The (110) surface plane of PdFe2 in Immm was studied in r2SCAN, where its surface energy γ equals 1.91 J/m².

As measured, BeRbF3 (phase not stated) has a refractive index of 1.338 (at 589 nm). BeRbF3 in P2_12_12_1 was studied in HSE06, where its optical permittivity ε_opt equals 1.82, its optical index n equals 1.35, its birefringence equals 0.006, its normal-incidence reflectivity from ε_∞ equals 0.022 and its electronic polarisability equals 4.14 Å³ per formula unit.

Within r²SCAN+rVV10, C16H14MnN3O4 in P-1 is found to have a splitting of the top two valence bands of 0.01 eV.

Within r²SCAN + SOC, Cr4GaAuS8 in F-43m is found to have an orbital moment μ_L of Cr for spins parallel to the a axis of -0.020 Bohr magnetons.

AlGaAu2Ca in I-4m2 (using the CaZn2GaAl cell parameters) was studied in r2SCAN, where its ρ_ph(300 K) in the ab plane equals 14.18 μΩ·cm, its ρ_c (phonon-limited, 300 K) equals 22.80 μΩ·cm, its EPC constant λ equals 0.645 and its electron mean free path λ (300 K) equals 6.747 nm.

Sn6In12Zn4BeMnSb24 in P1 was studied in r²SCAN+rVV10, where its shear modulus G equals 24 GPa and its Young modulus equals 62 GPa.

BaZn2B2O6 in P2_12_12_1 was studied in r2SCAN, where its specific heat capacity at 300 K equals 0.485 kJ/(kg K).

Co5In6 in Immm was studied in r2SCAN, where its elastic constant C44 equals 70.6 GPa, its elastic constant C55 equals 45.6 GPa and its elastic constant C66 equals 66.7 GPa.

CuSr2Ge in P2_1/m was studied in r2SCAN, where its incompressibility equals 30 GPa.

SrSeF6 in C2/m was studied in AM05, where its mean clamped-ion dielectric constant equals 2.232 and its static refractive index n(0) averaged over directions equals 1.494.

Within r²SCAN+rVV10 with HSE06 band edges, Fm-3m ErSb(100) on P212121 As2O5(100) (remark: this method failed a lab check: a barrier's change between two metals on one substrate; 4f levels left out) is found to have an n-type barrier height of 0.0343 eV and a p-type barrier height of 3.75 eV.

Within r²SCAN+rVV10, C14H8Cl5O3PS in P-1 is found to have a splitting of the top two valence bands of 0.00 eV.

The (100) surface plane of PbSr4Se5 in I4/m (film 9.8 angstroms in thickness) was studied in r2SCAN, where its computed bandgap energy equals 2.41 eV.

Ba2CaPt7Al2 in R-3m was studied in r2SCAN, where its Bader volume averaged over Ba sites equals 22.7 Å3, its Bader volume averaged over Ca sites equals 13.6 Å3, its Bader volume averaged over Pt sites equals 23.8 Å3 and its Bader volume averaged over Al sites equals 5.4 Å3.

GaPdNiLa in P-6m2 was studied in r2SCAN, where its bare plasma frequency ω_pl equals 4.79 eV, its rms electron group velocity at E_F equals 5.33 ×10⁵ m/s, its ρλ equals 12.2 ×10⁻¹⁶ Ω m², its min. plasma freq. equals 3.78 eV, its largest principal value of ω_p equals 5.22 eV and its ρ × λ (best axis) equals 10.6 ×10⁻¹⁶ Ω m².

NpO3F2 in C2/m was studied in HSE06, where its computed bandgap energy equals 2.17 eV.

Within r²SCAN+rVV10, C2H7N4SBr in P-1 is found to have a magnitude of e²qQ/h at the Br site of 44.2 MHz and a highest ν_NQR(Br) of 22.3 MHz.

Within r²SCAN+rVV10 with HSE06 band edges, Se-site F in 3R-WSe2 in R3m (Wyckoff position 3a at (0, 0, 0.25), chemical potentials most favourable to the defect) is found to have a formation energy at the VBM for charge state +1 of 1.15 eV, a formation energy at the VBM for charge state 0 of 1.99 eV, a formation energy at the VBM for charge state -1 of 3.25 eV, a formation energy at the VBM for charge state -2 of 5.01 eV and a formation energy at the VBM for charge state -3 of 6.98 eV.

VMnO3-I was studied in r²SCAN+U, where its magnitude of e²qQ/h at the V site equals 4.64 MHz and its highest ν_NQR(V) equals 0.939 MHz.

the AlN/AlGaN (18.75% Al) interface, coherently strained to (0001)-oriented AlN was studied in HSE06 + SOC (remark: this method failed a lab check: barrier for holes), where its ΔE_v (AlN relative to Al0.1875Ga0.8125N) equals -0.732 eV.

Within PBEsol, ZnAgPd2 in P4/mmm is found to have a softest optical mode frequency at q = 0 (negative if unstable) of 114.8 cm-1.

Within r2SCAN, Zn2Pd3Ba3 in Cmcm is found to have a real part of the dielectric constant at a wavelength of 633 nm of -3.0 and an ε_2 at 633 nm of 13.

PtFeW2 in I4/mmm was studied in r2SCAN, where its asymmetry parameter of the electric field gradient at W equals 0.00, its electric field gradient V_zz at Fe equals -9.26 ×10²¹ V/m² and its asymmetry parameter of the electric field gradient at Fe equals 0.00.

Cr2AlScO6 in R3 was studied in r²SCAN+U, where its average on-site force constant of Sc equals 278 N/m, its average on-site force constant of Al equals 277 N/m, its average on-site force constant of Cr equals 368 N/m and its average on-site force constant of O equals 243 N/m.

Within PBEsol, Al2La2TeSe3 in Pm is found to have a softest optical mode frequency at q = 0 (negative if unstable) of 78.29 cm-1.

Al2PdIrTi2 in P-6m2 was studied in r2SCAN, where its 3d-projected local density of states at the Fermi level per eV per titanium atom equals 1.30, its 5d-projected local density of states at the Fermi level per eV per iridium atom equals 0.45, its 4d-projected local density of states at the Fermi level per eV per palladium atom equals 0.22 and its 3p-projected local density of states at the Fermi level per eV per aluminum atom equals 0.39.

RbK3Te2O6 in P321 was studied in r2SCAN, where its 5p-projected electron count per Te site in the occupied bands equals 2.1, its VBM-referenced center of mass of the occupied Te 5p partial DOS equals -3.50 eV, its 2p-projected electron count per O site in the occupied bands equals 5.1 and its VBM-referenced center of mass of the occupied O 2p partial DOS equals -1.58 eV.

Within r2SCAN, Y3Pd2Si4 in C2/m is found to have a ratio of absorption cross-section to particle volume for a small sphere suspended in water at wavelengths of 400 to 700 nm of 20 μm²/μm³ and a ratio of absorption cross-section to particle volume for a small sphere suspended in water at wavelengths of 700 to 1350 nm of 6.4 μm²/μm³.

Within r2SCAN, AlKCs2H6 in Fm-3m is found to have an electron band mass of 0.40 m_0.

HfMnSr2O6 in I4/m was studied in r2SCAN, where its incompressibility equals 183 GPa.

GdThAu2 in Pmn21 was studied in r2SCAN, where its maximum ρλ over the transport axes equals 39.8 ×10⁻¹⁶ Ω m².

Within r²SCAN+rVV10, amorphous Ge41As21Te22Se16 (remark: a learned potential made the glass) is found to have a harmonic c_V at 100 K of 0.207 kJ/(kg K), a harmonic c_V at 150 K of 0.244 kJ/(kg K), a harmonic c_V at 200 K of 0.262 kJ/(kg K), a harmonic c_V at 250 K of 0.271 kJ/(kg K), a harmonic c_V at 300 K of 0.276 kJ/(kg K) and a harmonic c_V at 400 K of 0.282 kJ/(kg K).